{"formula": "RhIr", "sg": "C2/m", "xc": "r²SCAN", "bulk modulus [GPa]": 330}
{"formula": "SrIn4Ga", "sg": "Cmcm", "xc": "r²SCAN", "interband ε2 (0.5 eV)": 137, "interband ε2 (0.75 eV)": 96, "interband ε2 (1 eV)": 62, "interband ε2 (1.25 eV)": 46, "interband ε2 (1.5 eV)": 40, "interband ε2 (2 eV)": 25}
{"formula": "MoCo8", "sg": "I4/mmm", "xc": "r2SCAN + spin-orbit coupling", "magnetic anisotropy constant [MJ/m³]": -0.34, "magnetic anisotropy energy [meV per magnetic atom]": -0.027, "spin magnetisation [T]": 1.50}
{"formula": "Ba2RhSbO6", "sg": "Fm-3m", "xc": "HSE06", "theoretical least direct gap [eV]": 1.12, "theoretical band gap with spin-orbit coupling [eV]": 1.13, "theoretical least direct gap with spin-orbit coupling [eV]": 1.13}
{"formula": "Ca2FeN2", "sg": "C2/m", "case": "T/K = 600", "xc": "r²SCAN", "cubic forces at classical thermal displacements percent of harmonic": 25, "four phonon percent of heat carrying phonons scattering": 9, "tunnelling percent of conductivity": 8}
{"formula": "La2ScNiIr2Sn3", "sg": "Amm2", "xc": "r²SCAN", "interband ε2 (0.5 eV)": 45, "interband ε2 (0.75 eV)": 30, "interband ε2 (1 eV)": 28, "interband ε2 (1.25 eV)": 27, "interband ε2 (1.5 eV)": 28, "interband ε2 (2 eV)": 22}
{"formula": "Zn5SeTe4", "sg": "R3m", "xc": "PBEsol", "lowest optical phonon at the zone centre (negative if imaginary) [cm⁻¹]": 30.32}
{"formula": "HgBeO2", "sg": "P21", "xc": "r2SCAN+rVV10", "density [g/cm³]": 8.53, "energy above competing phases [meV/atom]": 58, "cohesive energy [eV/atom]": 4.26}
{"formula": "SrMgB2O5", "sg": "P21/c", "case": "Tb substituting for Sr (Tb(Sr)), optimal growth conditions for forming the defect", "xc": "r2SCAN with HSE06 band edges", "formation energy with Fermi level in mid gap [eV]": -0.02}
{"formula": "Sr2ZrO4", "sg": "Pbam", "case": "F substituting for O (F(O)), at (x, y, z) = (0.21, 0.05, 0), Wyckoff 4g", "xc": "r2SCAN with HSE06 band edges", "remark": "further charges may be stable", "emission width at 300 K (hole capture at charge 0) [eV]": 0.68}
{"formula": "siderite (iron carbonate)", "sg": "R-3c", "experiment": "static permittivity 7 (siderite, mineral, radio to microwave frequency)", "xc": "r2SCAN+D3, with HSE06's ε∞", "remark": "D3 may have made this false", "static dielectric constant": 8}
{"formula": "Ta3Mo4", "sg": "R3m", "xc": "PBEsol", "volume [Å³ per atom]": 16}